First-principles data

r2SCAN run on Pt₂GeSi₂ [P2₁/m, #11] finished: R(450 nm) = 49 %, R(550 nm) = 53 %, R(633 nm) = 55 %, R(650 nm) = 56 %
r2SCAN run on C1b MgAgAs finished: R(450 nm) = 32 %, R(550 nm) = 36 %, R(633 nm) = 41 %, R(650 nm) = 41 %
r2SCAN run on LaMgNiAl [Amm2] finished: R(450 nm) = 58 %, R(550 nm) = 58 %, R(633 nm) = 57 %, R(650 nm) = 57 %
r2SCAN run on ordered Mg₀.₅Zn₀.₅Au [P6₃/mmc, #194] finished: R(450 nm) = 64 %, R(550 nm) = 62 %, R(633 nm) = 68 %, R(650 nm) = 75 %
r2SCAN run on V₃Mn₂Fe [P4/mmm, #123] finished: R(450 nm) = 48 %, R(550 nm) = 49 %, R(633 nm) = 49 %, R(650 nm) = 48 %
r2SCAN run on CaZn₂Al₃ [P6/mmm, #191] finished: R(450 nm) = 70 %, R(550 nm) = 65 %, R(633 nm) = 69 %, R(650 nm) = 68 %
r2SCAN run on La2Mg3Ag [Pmm2] finished: R(450 nm) = 57 %, R(550 nm) = 69 %, R(633 nm) = 68 %, R(650 nm) = 67 %
r2SCAN run on Mn₃Ni₉Ga₃Al [Pm3̄m, #221] finished: R(450 nm) = 48 %, R(550 nm) = 51 %, R(633 nm) = 49 %, R(650 nm) = 49 %
r2SCAN run on La3RhIn3Si2 [P-62m] finished: R(450 nm) = 51 %, R(550 nm) = 49 %, R(633 nm) = 53 %, R(650 nm) = 53 %
r2SCAN run on Ca₄Ni₃Ga [Pmm2, #25] finished: R(450 nm) = 52 %, R(550 nm) = 53 %, R(633 nm) = 54 %, R(650 nm) = 54 %
r2SCAN run on Ag₈Au₂Zn [C2/m, #12] finished: R(450 nm) = 78 %, R(550 nm) = 93 %, R(633 nm) = 94 %, R(650 nm) = 94 %
r2SCAN run on Hf₆CuAl₂ [P6̄2m, #189] finished: R(450 nm) = 55 %, R(550 nm) = 57 %, R(633 nm) = 56 %, R(650 nm) = 55 %
r2SCAN run on ordered Ta₀.₅Nb₀.₅Fe [P4/mmm, #123] finished: R(450 nm) = 54 %, R(550 nm) = 53 %, R(633 nm) = 54 %, R(650 nm) = 54 %
r2SCAN run on TmNi₂Al₃ [P6/mmm, #191] finished: R(450 nm) = 41 %, R(550 nm) = 49 %, R(633 nm) = 46 %, R(650 nm) = 47 %
r2SCAN run on Ir₂AuSn₄ [R3̄m, #166] finished: R(450 nm) = 52 %, R(550 nm) = 52 %, R(633 nm) = 50 %, R(650 nm) = 50 %
r2SCAN run on LaIr2B2 [Fddd] finished: R(450 nm) = 46 %, R(550 nm) = 39 %, R(633 nm) = 35 %, R(650 nm) = 34 %
r2SCAN run on La₂RhCu₂ [C2/m, #12] finished: R(450 nm) = 48 %, R(550 nm) = 53 %, R(633 nm) = 54 %, R(650 nm) = 54 %
r2SCAN run on V5Cr4Co [P4/mmm] finished: R(450 nm) = 59 %, R(550 nm) = 57 %, R(633 nm) = 55 %, R(650 nm) = 54 %
r2SCAN run on Mg₄Ni [Ibam, #72] finished: R(450 nm) = 75 %, R(550 nm) = 71 %, R(633 nm) = 74 %, R(650 nm) = 74 %
r2SCAN run on Y₂Ru₂B₂C [C2/m, #12] finished: R(450 nm) = 43 %, R(550 nm) = 46 %, R(633 nm) = 47 %, R(650 nm) = 47 %
r2SCAN run on NiPtZnIn [F4̄3m, #216] finished: R(450 nm) = 47 %, R(550 nm) = 52 %, R(633 nm) = 43 %, R(650 nm) = 44 %
r2SCAN run on Fe2RhPt [P4/mmm] finished: R(450 nm) = 68 %, R(550 nm) = 68 %, R(633 nm) = 65 %, R(650 nm) = 66 %
r2SCAN run on CrCo2Rh [I-4m2] finished: R(450 nm) = 59 %, R(550 nm) = 66 %, R(633 nm) = 63 %, R(650 nm) = 63 %
r2SCAN run on YHfRh [Pnma, #62] finished: R(450 nm) = 45 %, R(550 nm) = 44 %, R(633 nm) = 50 %, R(650 nm) = 50 %